DFT results

crystal; space group; system; theory; remark; volume [Å³/atom]
MnAl (manganese aluminum); Pm3̄m; +1.6% biaxial strain in the (001) plane; r²SCAN; doubtful; 14.0
AuSiAs; R3m; -; PET-OMat-S (machine-learned potential); -; 23.6